Simulation summary

1. calcite-type GaBO3 (space group R-3c): B3LYP calculated band gap 6.2 eV
2. Co3 Ga2 Nb2 (space group R3m, rhombohedral): DFT-r2SCAN calculated band gap 0.0 eV
3. Al1 Sc1 Se3 (space group Ama2, orthorhombic): DFT-HSE06 calculated band gap 2.4 eV
4. K3 N1 O3 (space group I4cm, tetragonal): DFT-HSE06 calculated band gap 1.3 eV
5. LuAuOSe (space group Cmme): DFT-HSE06 calculated band gap 1.1 eV
6. ordered Mg0.5Cd0.5Te (space group Amm2, orthorhombic), under uniaxial strain of +1% in the [010] direction: PBEsol+D3 calculated band gap 1.4 eV
7. B19 VPt (space group Pmma, orthorhombic), (0 0 1) facet, 9.5 Å thick film: DFT-HSE06 calculated band gap 0.0 eV
8. Ag3 Sb1 (space group Pmmn, orthorhombic): DFT-HSE06 calculated band gap 0.0 eV; vs experiment: Ag3 Sb1 (phase not stated): band gap = 0 eV (metallic, no gap)
9. Mg2Hg2S3Se (space group C2/m): DFT-PBEsol calculated band gap 0.0 eV
10. S3 Sc2 (space group C2/m, monoclinic): DFT-HSE06 calculated band gap 1.9 eV; vs experiment: S3 Sc2 (Fddd): band gap = 2.8 eV
11. SrGaBrCl2 (space group P21/m): DFT-HSE06 calculated band gap 4.2 eV
12. O7 Sr1 W2 (space group P-1, triclinic): DFT-HSE06 calculated band gap 4.0 eV